DFT results

With r2SCAN+rVV10, we obtain for Mg3In2Se6 (space group R3) a unit cell volume (hexagonal axes) of 913.1 Å³ and a number of atoms in the cell of 33.
With r²SCAN, we obtain for Tl2Hg2Te3 (space group R-3m) a unit cell volume (hexagonal axes) of 733.3 Å³ and a number of atoms in the cell of 21.
With r2SCAN+rVV10, we obtain for Ga2AlTe3 (space group C2/m) a unit cell volume of 743.3 Å³ and a number of atoms in the cell of 24.
Calculations on Fr2SbH (space group Pnma) with r2SCAN+rVV10 yield a unit cell volume of 658.2 Å³ and a number of atoms in the cell of 16.
With r²SCAN, we obtain for Sn2Zr3Se8 (space group C2/m) a unit cell volume of 740.0 Å³, a number of formula units Z of 2 and a volume per atom of 28.46 Å³.
Calculations on Sb2S3 (space group R-3m) with MACE-MPA-0+D3(BJ) (machine-learned potential) yield a unit cell volume (hexagonal axes, Z = 3) of 353.6 Å³.
Calculations on MgNi(CO3)2 (space group R-3) with r²SCAN yield a unit cell volume (hexagonal axes, 30 atoms) of 273.0 Å³.
Calculations on Sn3GeSi6 (space group R3m) with PET-MAD-S 1.6 (machine-learned potential) yield a unit cell volume (hexagonal axes) of 736.0 Å³, a number of formula units Z of 3 and a volume per atom of 24.54 Å³.
With r²SCAN, we obtain for Ta3Ru (space group Fm-3m) a unit cell volume (Z = 4) of 265.8 Å³.
Calculations on barium indium tantalate (space group Fm-3m) with r2SCAN0 yield a unit cell volume (40 atoms) of 562.8 Å³ and a volume per atom of 14.07 Å³.
Calculations on barium aluminum tantalate (space group P4/mmm) with MACE-MPA-0 (machine-learned potential) yield a unit cell volume (10 atoms) of 133.9 Å³.
With r²SCAN, we obtain for MgS (space group P63mc) a unit cell volume (8 atoms) of 180.6 Å³.
Calculations on HfNbO4 (space group P21/c) with GGA-PBE yield a unit cell volume of 148.5 Å³ and a number of formula units Z of 2.
With r²SCAN, we obtain for Mg2Zr3N5 (space group I4/mmm) a unit cell volume of 229.8 Å³ and a number of formula units Z of 2.
With PET-OMAD-S (machine-learned potential), we obtain for Al4SbBi3 (space group P-43m) a unit cell volume of 250.1 Å³, a number of atoms in the cell of 8 and a volume per atom of 31.26 Å³.
Calculations on Pd4Mg3Al (space group Im-3m) with GGA-PBEsol yield a unit cell volume (16 atoms) of 240.9 Å³.
With PET-OMat-S+D3(BJ) (machine-learned potential), we obtain for BaSrLa2Cu2S6 (space group Amm2) a unit cell volume of 564.4 Å³ and a number of atoms in the cell of 24.
With HSE, we obtain for SrCaSn2Te2S2 (space group P2/m) a unit cell volume (8 atoms) of 241.2 Å³ and a volume per atom of 30.14 Å³.
Calculations on SiGe (space group P63mc) with GGA-PBE yield a unit cell volume (12 atoms) of 265.0 Å³.
Calculations on magnesium indium selenide (space group Fd-3m) with DFT-LDA yield a unit cell volume (56 atoms) of 1426 Å³ and a volume per atom of 25.46 Å³.
Calculations on CaCdHf2O6 (space group P21/m) with r²SCAN yield a unit cell volume (Z = 2) of 251.4 Å³.
With r2SCAN+rVV10, we obtain for La2SbI2 (space group P-3m1) a unit cell volume of 196.6 Å³, a number of formula units Z of 1 and a volume per atom of 39.31 Å³.
With HISS+SOC, we obtain for Sc2Si3 (space group Imm2) a unit cell volume (Z = 2) of 179.5 Å³ and a volume per atom of 17.95 Å³.
With B3LYP, we obtain for Pt7IrO15F (space group P32) a unit cell volume (Z = 3) of 737.3 Å³.